Simulation summary

rhombohedral Sr6YAlB6O18 (R-3, #148)
functional: r²SCAN
isochoric heat capacity (50 K): 90 J/(mol K)
isochoric heat capacity (100 K): 243 J/(mol K)
isochoric heat capacity (200 K): 429 J/(mol K)
isochoric heat capacity (298 K): 534 J/(mol K)
isochoric heat capacity (600 K): 688 J/(mol K)
isochoric heat capacity (1000 K): 752 J/(mol K)

tetragonal Al2SbO6 (P42/mnm, #136)
functional: r²SCAN
isochoric heat capacity (50 K): 9.9 J/(mol K)
isochoric heat capacity (100 K): 44.1 J/(mol K)
isochoric heat capacity (200 K): 115.2 J/(mol K)
isochoric heat capacity (298 K): 158.4 J/(mol K)
isochoric heat capacity (600 K): 203.4 J/(mol K)
isochoric heat capacity (1000 K): 216.9 J/(mol K)

orthorhombic SrBa4S5 (Immm, #71)
functional: r2SCAN+rVV10
isochoric heat capacity (50 K): 94 J/(mol K)
isochoric heat capacity (100 K): 179 J/(mol K)
isochoric heat capacity (200 K): 227 J/(mol K)
isochoric heat capacity (298 K): 239 J/(mol K)
isochoric heat capacity (600 K): 247 J/(mol K)
isochoric heat capacity (1000 K): 248 J/(mol K)

CaGe(BO3)2 (R-3)
functional: r²SCAN
isochoric heat capacity (50 K): 12 J/(mol K)
isochoric heat capacity (100 K): 49 J/(mol K)
isochoric heat capacity (200 K): 112 J/(mol K)
isochoric heat capacity (298 K): 152 J/(mol K)
isochoric heat capacity (600 K): 209 J/(mol K)
isochoric heat capacity (1000 K): 232 J/(mol K)